Simulation summary

## LuNiAs (lutetium nickel arsenide) [No. 216]
r2SCAN+rVV10 results
unit cell volume (12 atoms): 208.9 Å³
volume per atom: 17.41 Å³

## cubic perovskite PbSnO3 [Pm-3m]
r²SCAN results
unit cell volume: 67.72 Å³
number of atoms in the cell: 5

## Mo3Ge (molybdenum germanide) [No. 194]
HSE06 results
unit cell volume (8 atoms): 120.6 Å³
volume per atom: 15.07 Å³

## Pd2LiBi [Fm-3m]
GGA-PBEsol results
unit cell volume (Z = 4): 268.3 Å³
volume per atom: 16.77 Å³

## intermetallic BaSr2Hg4 [No. 71]
PET-OMat-S (machine-learned potential) results
unit cell volume: 485.0 Å³
number of atoms in the cell: 14
volume per atom: 34.64 Å³

## intermetallic W4CoAl3 [No. 8]
r²SCAN results
unit cell volume: 237.2 Å³
number of atoms in the cell: 16

## Zr2Ni2GaSb (zirconium nickel gallium antimonide) [No. 115]
r2SCAN+rVV10 results
unit cell volume (Z = 1): 107.0 Å³

## 6H-Ba3CaIr2O9 [No. 15]
r²SCAN results
unit cell volume: 877.8 Å³
number of formula units Z: 4
volume per atom: 14.63 Å³

## zinc-blende gallium bismide [No. 216]
LDA results
unit cell volume: 246.2 Å³
number of atoms in the cell: 8

## intermetallic PtAg3 [No. 221]
r²SCAN results
unit cell volume (4 atoms): 66.69 Å³

## MnAuCoGe [F-43m]
GGA-PBEsol results
unit cell volume: 222.5 Å³
number of atoms in the cell: 16

## Ag16In16PSe15S15At [No. 1]
HSEsol results
unit cell volume (64 atoms): 1644 Å³
volume per atom: 25.68 Å³